Simulation summary

crystal & symmetry & system & theory & remark & work function φ [eV] \\
\hline
orthorhombic ZnTi6N4(130) & Cmcm, No. 63 & - & r²SCAN & - & 3.5 \\
Ba2TaAs3 & - & (100) film, about 13 Å thick (on the ordered crystal's own axes), with Sb for the outermost As & optPBE-vdW & - & 2.9 \\
Y2N & R-3m & (0001) surface & r2SCAN+rVV10 & - & 4.0 \\
tetragonal TiAu3Zn2(110) & P4/mmm, No. 123 & 8.6 Å film & r²SCAN & - & 4.5 \\
monoclinic SrV4O8(20-1) & C2/m, No. 12 & terminated by O over O and 2 V & r²SCAN & - & 5.2 \\
W2B & I4/mcm & (312) surface & r²SCAN & - & 4.6 \\
trigonal TaMo5(10-10) & P-3m1, No. 164 & 3.9 Å film & HSE06 & - & 4.1 \\
monoclinic Sr3Ga3Al(010) & C2/m, No. 12 & terminated by Sr3Ga3Al over Sr3Ga3Al & r²SCAN & - & 3.1 \\
hexagonal La2Mn3Cu9P7(11-20) & P-6, No. 174 & terminated by Cu (out of MnCu) over Cu & r²SCAN & - & 4.3 \\
cubic NaTl(100) & Fd-3m, No. 227 & - & r²SCAN & - & 3.0 \\
hexagonal Sc6Sn2Si(10-10) & P-62m, No. 189 & 19.9 Å film & GGA-PBEsol & - & 3.7 \\
Y3Sn7 & Cmmm & (010) surface, 13.1 Å film & HSE06 & - & 4.0 \\
rhombohedral Ca3Ag2Al7(11-26) & R-3m, No. 166 & - & r²SCAN & - & 3.6 \\
tetragonal AgCu2Se2(101) & P-421m, No. 113 & - & r²SCAN & - & 5.4 \\
rhombohedral Cr2AlC(0001) & R3m, No. 160 & terminated by Al over Cr & r²SCAN & - & 4.3 \\
orthorhombic TiTa4B6(131) & Cmmm, No. 65 & - & r²SCAN & - & 4.4 \\
SrSc4O6 & Cmcm & (001) surface, ending in half a plane of SrO over O & r²SCAN & - & 3.0 \\
tetragonal Cr2Rh3(101) & I4/mmm, No. 139 & 7.8 Å film & r²SCAN & doubtful & 4.3 \\
tetragonal Sc3ZrCu4(001) & P4/mmm, No. 123 & terminated by Cu over Sc, Cu and Zr & r²SCAN & - & 4.3 \\
cubic BaZn13(100) & Fm-3c, No. 226 & terminated by half a layer of Ba over 2 Zn & r²SCAN & - & 3.0 \\
Ba10Ni5O17 & Immm & (001) surface & r²SCAN & - & 2.2 \\
orthorhombic Fe3B(110) & Pnma, No. 62 & - & r²SCAN & - & 4.6 \\
tetragonal PbPd2O4(110) & I41/a, No. 88 & - & GGA-PBEsol & - & 5.5 \\
tetragonal TaMo2Si6(107) & I4/mmm, No. 139 & - & r²SCAN & - & 4.6 \\